compound; symmetry; method; remark; p-type pinning level above the valence band edge [eV]; EC − EF at the n-type dopability limit [eV]
MgCdGe2As4; I-4; r2SCAN+rVV10 with HSE06 band edges; -; 0.05; -0.13
PdTa2S6; #12; r2SCAN+rVV10 with HSE06 band edges; -; -0.34; -1.01
Ba3ZnPtO6; R-3c; r2SCAN with HSE06 band edges; only lower bounds; 0.07; 1.80
Y2O4; #12; r2SCAN with HSE06 band edges; only lower bounds; 0.18; 3.02
SrSnO3; Imma; r2SCAN with HSE06 band edges; The perfect crystal gains by a distortion that a defect or a carrier set off in another calculation, so it is probably unstable at 0 K, and these numbers are for the undistorted form; 0.94; -0.92
ZnCdSe2; #156; r2SCAN+rVV10 with HSE06 band edges; -; -0.39; -0.44
Mg2Na14Te9; #147; r2SCAN+rVV10 with HSE06 band edges; -; 0.87; 0.14
indium(III) selenide; #9; r2SCAN+rVV10 with HSE06 band edges; -; 0.12; -0.58
Pt3Rb2S4; #69; r2SCAN+rVV10 with HSE06 band edges; -; -0.58; 0.54
HgAg2SiS4; #31; r2SCAN with HSE06 band edges; -; 0.24; 0.57
AgMgAsO4; I-4; r2SCAN with HSE06 band edges; only lower bounds; 1.43; 0.99
TmPtSb; F-43m; r2SCAN with HSE06 band edges; -; -1.54; -0.64
barium orthotitanate; #14; r2SCAN with HSE06 band edges; only lower bounds; 1.13; 0.32